Ta3B2 [#127] / DFT (r2SCAN) / conventional cell volume (10 atoms): 125.7 Å³
Mg5ZnO6 [#115] / DFT-PBEsol / volume of the conventional unit cell: 174.3 Å³ / number of formula units Z: 1
IrPdNi2Si4 [#6] / DFT-PBEsol / unit cell volume (Z = 1): 105.4 Å³
BaCaOS [#186] / PBEsol+D3(BJ) / cell volume V (8 atoms): 196.2 Å³
Nb2N3 [#164] / PET-MAD-S 1.6 (machine-learned potential) / volume of the unit cell (5 atoms): 52.17 Å³
dimorphite (As4S3) [Pnma] / optB86b-vdW / unit cell volume (28 atoms): 728.3 Å³
Na5CuSbAs [#160] / r2SCAN+D3(BJ)+SOC / unit cell volume (hexagonal axes): 566.7 Å³ / number of atoms in the cell: 24 / volume per atom: 23.61 Å³
VNi2Si3 [Fmmm] / DFT-PBEsol / cell volume (48 atoms): 635.5 Å³
Ba2PdO4 [#139] / DFT (r2SCAN) / cell volume V (14 atoms): 218.0 Å³ / volume per atom: 15.57 Å³
B2 AuLu [#221] / DFT (r2SCAN) / unit cell volume: 43.03 Å³ / number of formula units Z: 1
ZrO2 [#137] / PET-OMAD-S (machine-learned potential) / conventional cell volume (6 atoms): 66.48 Å³
Cs6OCl4 [R-3c] / r2SCAN+rVV10 / unit-cell volume (hexagonal axes): 2467 Å³ / number of atoms in the cell: 66
K2Cu3F11 [#71] / DFT (r2SCAN) / volume of the conventional unit cell: 429.1 Å³ / number of atoms in the cell: 32
NaAlSe2 [#140] / r2SCAN+D3(BJ)-ATM / volume of the unit cell (Z = 4): 360.9 Å³
Cu2ZnSnS4 [#82] / PET-OMAD-S+D3(BJ) (machine-learned potential) / volume of the conventional unit cell (Z = 2): 300.8 Å³
KHCO2 [#44] / DFT (r2SCAN) / cell volume: 154.3 Å³ / number of atoms in the cell: 10